First-principles data

Mg2HfTiIr2Zn2 (space group No. 115) | r2SCAN+SOC | heat of formation: -0.52 eV atom⁻¹
NaP15 (space group P-1) | r2SCAN+rVV10 | elastic shear modulus: 13.2 GPa | modulus of elasticity in tension: 33.9 GPa | ν: 0.29 | volumetric mass density: 2.36 g/cm^3 | modulus of hydrostatic compression: 19.5 GPa | universal anisotropy index (5G_V/G_R + K_V/K_R − 6): 12
Mn2Pd5In (space group No. 55) | DFT-r2SCAN | magnetic moment per atom: 1.17 Bohr magnetons per atom
CoRhMnAl (space group No. 225), randomly substituted solid solution | DFT-r2SCAN | heat of formation: -0.58 eV atom⁻¹
Ca2PbGeCl8 (space group P2/m) | r2SCAN+rVV10 | E above hull: 56 meV atom⁻¹ | cohesive energy E_c: 3.80 eV atom⁻¹ | volumetric mass density: 3.20 g/cm^3 | formation energy per atom including spin-orbit coupling: -1.928 eV atom⁻¹
Rb2KUBr6 (space group No. 12) | r2SCAN+U | effective hole mass along a direction 9° from the a axis: 31 m_e
BaAu3As (space group I4mm) | DFT-r2SCAN | density of states at the Fermi energy: 0.32 per eV per atom
Ba2Pt3SbO12 (space group R-3m) | DFT-r2SCAN | N(E_F) with SOC: 0.36 per eV per atom